First-principles data

As measured, PbO2 (Pbcn) has a formation enthalpy of -63.2 kcal/mol, or -0.914 eV/atom (α, 298 K). With PBEsol, we obtain for α-lead dioxide a formation energy of -0.88 eV/atom.
Calculations on Mg2YPd2 (I4/mmm) with SevenNet-0 (machine-learned potential) yield a formation energy of -0.66 eV/atom.
Calculations on NaLi15Ta16O48 (P-1) with r2SCANh yield a formation energy of -2.85 eV/atom.
With r2SCAN, we obtain for CuFeCr4Se8 (F-43m) a formation energy of -0.73 eV/atom.
Experimentally, HfO2 (P21/c) has a formation enthalpy of -1144.7 kJ/mol (monoclinic, 298 K). Calculations on baddeleyite-type hafnium oxide with BEEF-vdW, with its ensemble's spread yield a formation energy of -3.50 eV/atom.
With r2SCAN+rVV10, we obtain for chlorobenzoic acid (P-1) a formation energy of -0.33 eV/atom.
Calculations on Ti2ICl5 (Amm2) with r2SCAN+U+rVV10 yield a formation energy of -1.70 eV/atom.
Calculations on MgRhGe4 (I4/mcm) with r2SCAN yield a formation energy of -0.14 eV/atom.
Calculations on Ba6Bi3S2 (I4/mmm) with AM05 (remark: doubtful: it includes the strain energy of another functional's geometry) yield a formation energy of -1.20 eV/atom.
With LAK, we obtain for NiInSn (F-43m) a formation energy of -0.10 eV/atom.
Calculations on CAsF5N2OS2 (P21/c) with r2SCAN+D3(BJ) yield a formation energy of -1.22 eV/atom.
With r2SCAN+rVV10, we obtain for Ag2AlSnSe4 (I-4) a formation energy of -0.43 eV/atom.
With MS-PBEl, we obtain for Mg5NbO6 (C2/m) a formation energy of -2.23 eV/atom.
With r2SCAN, we obtain for YAuGe (P6_3mc) a formation energy of -0.92 eV/atom.
Calculations on magnesium germanium nitride (I-42d) with r2SCAN yield a formation energy of -0.71 eV/atom.
Calculations on C15H14N2O (P-1) with r2SCAN+rVV10 yield a formation energy of -0.10 eV/atom.
Calculations on Sr2CuPBi (P21/m) with MACE-MPA-0 (machine-learned potential) yield a formation energy of -0.72 eV/atom.
With r2SCAN+rVV10, we obtain for Ca4LaSe5 (I4/mmm) a formation energy of -2.30 eV/atom.
With r2SCAN, we obtain for ScMgZnSn (Pmmm) a formation energy of -0.41 eV/atom.
Calculations on Cs2Ag2SeTe (P-6m2) with SCAN+rVV10 yield a formation energy of -0.76 eV/atom.
With r2SCAN+rVV10, we obtain for C4H8Cl2O (C2/c) a formation energy of -0.34 eV/atom.
With r2SCAN, we obtain for YbAg3P2S8 (C2/c) a formation energy of -0.61 eV/atom.
Calculations on Ca4Cu2SO5 (C2/m) with HSE06 (remark: doubtful: it includes the strain energy of another functional's geometry) yield a formation energy of -2.01 eV/atom.
With r2SCAN, we obtain for YPt2Au3 (P6/mmm) a formation energy of -0.53 eV/atom.
With r2SCANh, we obtain for Bi3GaO6 (Cmc2_1) a formation energy of -1.40 eV/atom.
Calculations on C23H22BrN3O3 (P1) with r2SCAN+rVV10 yield a formation energy of -0.12 eV/atom.
Calculations on Al2VO5 (Cmcm) with r2SCAN+rVV10 yield a formation energy of -3.05 eV/atom.
Calculations on La7LuAg8O16 (R-3m) with B3LYP yield a formation energy of -2.47 eV/atom.
With SOGGA, we obtain for YRh2Zn3 (P6/mmm) a formation energy of -0.51 eV/atom.
With HSE06, we obtain for AgLu2AsSe2 (I-4m2) a formation energy of -1.20 eV/atom.
In the lab, Ta2C (P-3m1) shows a formation enthalpy of -203 kJ/mol (298 K). Calculations on α-tantalum hemicarbide with OFR2 yield a formation energy of -0.66 eV/atom.
With r2SCAN+rVV10, we obtain for BaIrSi (P4/nmm) a formation energy of -0.81 eV/atom.